Computed values

r²SCAN gives largely disordered IrSc on amorphous ZrO2 with 4.5 O/nm² between them (remark: a learned potential made the glass; this method failed its lab check) an effective workfunction Φ_eff of 3.606 eV.
HSE06 predicts that Pb5CdSeTe5 [P3m1, No. 156] has an atomic volume of 32.5 Å^3/atom.
r2SCAN+rVV10 predicts that Ni5IrSe12 [C2/m] has a plasma frequency of 1.94 eV, an RMS Fermi velocity of 3.89 ×10⁵ m/s, a resistivity–mean free path product (ρλ) of 55.5 ×10⁻¹⁶ Ω m², an ω_p,min of 1.68 eV, a ħω_p (max) of 2.07 eV and a ρ_0λ along the best axis of 50.5 ×10⁻¹⁶ Ω m².
r²SCAN predicts that Y5TaN6 [C2/m, No. 12] has an interband ε_2 at 3 eV of 3.5 and an interband ε_2 at 5 eV of 4.2.
r2SCAN+U+rVV10 gives CrF3·3H2O [R3m] an energy separation between the spin-up and spin-down valence band maxima of 1.63 eV and an energy of the other spin channel's band edge above the conduction band minimum of 0.70 eV.
r2SCAN+rVV10 gives Tl4AtBr3 [Cmmm, No. 65] a ΔE_f of -0.82 eV per atom.
r2SCAN+rVV10 predicts that MoSi2N4 on MgAl2S4 has an E_bind of 15.9 meV Å⁻², a van der Waals gap of 3.23 angstrom and an interface dipole of -0.0638 eV.
r2SCAN+rVV10 predicts that melt-quenched amorphous (In2O3)0.626(SiO2)0.276(GeO2)0.098 (remark: a learned potential made the glass) has a mean Born charge of Ge of 3.39 e, a mean Born charge of In of 3.26 e, a mean Born charge of O of -2.02 e and a mean Born charge of Si of 3.22 e.